[phonons alone in r2SCAN, at 300 K] NaY6Bi2MgTe6 (P3m1): mean free path of conduction electrons at 300 K with the r2SCAN meta-GGA = 4.9 nm